Task: estimate the MACE-MPA-0 (machine-learned potential) result for Li2NaPb in Fm-3m.
Answer: unit cell volume (16 atoms) 353.4 Å³